* Sc2TiCo3 (Cmmm, #65): r²SCAN formation energy relative to the convex hull 7 meV atom⁻¹, cohesive energy 4.83 eV per atom, electronic DOS g(EF) 0.34 per eV per atom, bare linear specific-heat coefficient γb 4.86 mJ/(mol K²), density 5.92 g/cc
* Ni2TiS3 (P2_1/m, #11): r2SCAN+rVV10 formation energy relative to the convex hull 108 meV atom⁻¹, cohesive energy 4.87 eV per atom, electronic DOS g(EF) 0.45 per eV per atom, bare linear specific-heat coefficient γb 6.42 mJ/(mol K²), density 4.30 g/cc
* Sr2Ir3Al9 (C2/c, #15): r²SCAN formation energy relative to the convex hull 9 meV atom⁻¹, cohesive energy 4.82 eV per atom, electronic DOS g(EF) 0.35 per eV per atom, bare linear specific-heat coefficient γb 11.5 mJ/(mol K²), density 6.68 g/cc, ΔEf with SOC -0.723 eV per atom
* Ni3Cu (I4/mmm, #139): r²SCAN formation energy relative to the convex hull 50 meV atom⁻¹, cohesive energy 4.41 eV per atom, electronic DOS g(EF) 0.85 per eV per atom, bare linear specific-heat coefficient γb 7.96 mJ/(mol K²), density 9.29 g/cc
* Zr3VPt12 (P4/mmm, #123): r²SCAN formation energy relative to the convex hull 15 meV atom⁻¹, cohesive energy 6.57 eV per atom, electronic DOS g(EF) 0.30 per eV per atom, bare linear specific-heat coefficient γb 11.5 mJ/(mol K²), density 17.35 g/cc, ΔEf with SOC -0.927 eV per atom
* Sr2Ta5O9 (P4/mmm, #123): r²SCAN formation energy relative to the convex hull 48 meV atom⁻¹, cohesive energy 7.12 eV per atom, electronic DOS g(EF) 0.13 per eV per atom, bare linear specific-heat coefficient γb 4.8 mJ/(mol K²), density 9.86 g/cc, ΔEf with SOC -2.807 eV per atom
* Ba3Pd2P2 (Immm, #71): r2SCAN+rVV10 formation energy relative to the convex hull 52 meV atom⁻¹, cohesive energy 4.25 eV per atom, electronic DOS g(EF) 0.31 per eV per atom, bare linear specific-heat coefficient γb 5.11 mJ/(mol K²), density 5.95 g/cc
* Ba2Pd4ZnSn3 (P-4m2, #115): r²SCAN formation energy relative to the convex hull 46 meV atom⁻¹, cohesive energy 3.87 eV per atom, electronic DOS g(EF) 0.53 per eV per atom, bare linear specific-heat coefficient γb 12.6 mJ/(mol K²), density 7.83 g/cc, ΔEf with SOC -0.695 eV per atom
* NiPd2Te6 (P-31m): r2SCAN+rVV10 formation energy relative to the convex hull 3 meV atom⁻¹, cohesive energy 3.51 eV per atom, electronic DOS g(EF) 0.45 per eV per atom, bare linear specific-heat coefficient γb 9.63 mJ/(mol K²), density 8.00 g/cc, ΔEf with SOC -0.308 eV per atom
* Y3Cu4Zn2 (Amm2, #38): r²SCAN formation energy relative to the convex hull 24 meV atom⁻¹, cohesive energy 3.72 eV per atom, electronic DOS g(EF) 0.64 per eV per atom, bare linear specific-heat coefficient γb 13.68 mJ/(mol K²), density 6.59 g/cc
* BaSr2FeO5 (Immm, #71): r2SCAN+U formation energy relative to the convex hull 39 meV atom⁻¹, electronic DOS g(EF) 0.40 per eV per atom, bare linear specific-heat coefficient γb 8.55 mJ/(mol K²), density 5.56 g/cc
* Sr2Pd15Au2 (R-3m, #166): r²SCAN formation energy relative to the convex hull 37 meV atom⁻¹, cohesive energy 4.03 eV per atom, electronic DOS g(EF) 1.04 per eV per atom, bare linear specific-heat coefficient γb 46.6 mJ/(mol K²), density 10.84 g/cc, ΔEf with SOC -0.247 eV per atom
* CoIrPt2 (R3m, #160): r²SCAN formation energy relative to the convex hull 111 meV atom⁻¹, cohesive energy 5.81 eV per atom, electronic DOS g(EF) 1.20 per eV per atom, bare linear specific-heat coefficient γb 11.28 mJ/(mol K²), density 18.86 g/cc, ΔEf with SOC -0.001 eV per atom
* ScGeSi (Cmcm, #63): r²SCAN formation energy relative to the convex hull 51 meV atom⁻¹, cohesive energy 4.74 eV per atom, electronic DOS g(EF) 0.34 per eV per atom, bare linear specific-heat coefficient γb 2.43 mJ/(mol K²), density 4.56 g/cc
* Mg5Pt4Ga (P4/mmm): r²SCAN formation energy relative to the convex hull 85 meV atom⁻¹, cohesive energy 4.16 eV per atom, electronic DOS g(EF) 0.32 per eV per atom, bare linear specific-heat coefficient γb 7.5 mJ/(mol K²), density 10.11 g/cc, ΔEf with SOC -0.711 eV per atom
* NpAm2N4 (Pbam, #55): r²SCAN formation energy relative to the convex hull 0.0 meV atom⁻¹, cohesive energy 5.33 eV per atom, electronic DOS g(EF) 0.26 per eV per atom, bare linear specific-heat coefficient γb 4.34 mJ/(mol K²), density 12.52 g/cc, ΔEf with SOC -1.389 eV per atom
* Ba2Sn3Bi2 (C2/m, #12): r2SCAN+rVV10 formation energy relative to the convex hull 94 meV atom⁻¹, cohesive energy 3.42 eV per atom, electronic DOS g(EF) 0.50 per eV per atom, bare linear specific-heat coefficient γb 8.33 mJ/(mol K²), density 7.19 g/cc, ΔEf with SOC -0.571 eV per atom
* Mn2Al13 (P-1, #2): r²SCAN formation energy relative to the convex hull 62 meV atom⁻¹, cohesive energy 3.61 eV per atom, electronic DOS g(EF) 0.37 per eV per atom, bare linear specific-heat coefficient γb 13.1 mJ/(mol K²), density 3.27 g/cc
* V3MoRh2 (Cmmm, #65): r²SCAN formation energy relative to the convex hull 81 meV atom⁻¹, cohesive energy 5.36 eV per atom, electronic DOS g(EF) 1.14 per eV per atom, bare linear specific-heat coefficient γb 16.08 mJ/(mol K²), density 9.02 g/cc
* Sc4CoCu2Zn (R-3m): r²SCAN formation energy relative to the convex hull 26 meV atom⁻¹, cohesive energy 4.06 eV per atom, electronic DOS g(EF) 0.63 per eV per atom, bare linear specific-heat coefficient γb 11.92 mJ/(mol K²), density 5.26 g/cc
* Ni2CoS6 (C2/m, #12): r2SCAN+rVV10 formation energy relative to the convex hull 127 meV atom⁻¹, cohesive energy 4.04 eV per atom, electronic DOS g(EF) 0.27 per eV per atom, bare linear specific-heat coefficient γb 5.76 mJ/(mol K²), density 4.15 g/cc
* Y2Fe3Al (R-3m): r²SCAN formation energy relative to the convex hull 55 meV atom⁻¹, cohesive energy 4.42 eV per atom, electronic DOS g(EF) 0.69 per eV per atom, bare linear specific-heat coefficient γb 9.78 mJ/(mol K²), density 5.89 g/cc
* PbPdNpSe3 (P21/m): r2SCAN+rVV10 formation energy relative to the convex hull 68 meV atom⁻¹, cohesive energy 4.45 eV per atom, electronic DOS g(EF) 0.10 per eV per atom, bare linear specific-heat coefficient γb 1.32 mJ/(mol K²), density 8.50 g/cc, ΔEf with SOC -0.964 eV per atom
* Ag2CuSiSe4 (I-4, #82): r²SCAN formation energy relative to the convex hull 24 meV atom⁻¹, cohesive energy 3.35 eV per atom, electronic DOS g(EF) 0.98 per eV per atom, bare linear specific-heat coefficient γb 18.40 mJ/(mol K²), density 5.54 g/cc